Compound  Symmetry  Theory  Result
BaTa2Nb2O6  P4/mmm  DFT (r2SCAN)  unit cell volume 143.2 Å³; number of atoms in the cell 11; volume per atom 13.02 Å³
CaPd3Al2  P6/mmm  DFT (r2SCAN)  cell volume 106.3 Å³; number of formula units Z 1
Cd₃SSe₂  Immm  DFT (PBEsol)  unit cell volume 255.9 Å³; number of formula units Z 2; volume per atom 21.32 Å³
Cu₁₆Cd₈Si₇PoTe₃₂  P4̄2m  HSEsol  unit cell volume (64 atoms) 1775 Å³
GeTiO3  P4mm  PET-OMat-S (machine-learned potential)  volume of the unit cell (Z = 1) 67.07 Å³
potassium vanadium oxide (KVO₃)  Pbcm  r2SCAN+U  unit-cell volume (Z = 4) 313.4 Å³
Ge2ICl3  Cm  DFT (r2SCAN)  unit cell volume (12 atoms) 432.1 Å³
Sr₂Hf(CN₂)₄  C2/m  DFT (r2SCAN)  unit cell volume 492.0 Å³; number of formula units Z 2
molybdenum manganese cobalt phosphide (MoMnCo₂P₂)  Pmn2₁  SevenNet-l3i5 (machine-learned potential)  cell volume 140.4 Å³; number of atoms in the cell 12; volume per atom 11.70 Å³
Sr₄CaYCu₄Ga₂O₁₄  C2  DFT (r2SCAN)  cell volume V 665.6 Å³; number of atoms in the cell 52
cesium lanthanum sulfide (CsLaS₂)  P6₃/mmc  hybrid DFT (HSE06)  cell volume V 261.3 Å³; number of atoms in the cell 8; volume per atom 32.66 Å³
B2 LiMg  Pm-3m  r2SCAN+D3(BJ)  unit-cell volume (2 atoms) 39.27 Å³
zirconium titanium oxide (ZrTi₃O₈)  P4̄m2  SevenNet-l3i5 (machine-learned potential)  conventional cell volume 150.0 Å³; number of formula units Z 1
intermetallic AgAl  Pm  N12  unit cell volume 131.4 Å³; number of atoms in the cell 8
calcium tin telluride (CaSn₂Te₃)  P3̄m1  DFT (r2SCAN)  unit-cell volume (Z = 1) 196.8 Å³
SrCa₃Co₂Ag₂N₂  Fmmm  SevenNet-0 (machine-learned potential)  unit cell volume 782.6 Å³; number of atoms in the cell 40; volume per atom 19.57 Å³